SnMgPb2Te4 [#10]; DFT-HSE06; volume of the conventional unit cell (Z = 1): 254.8 Å³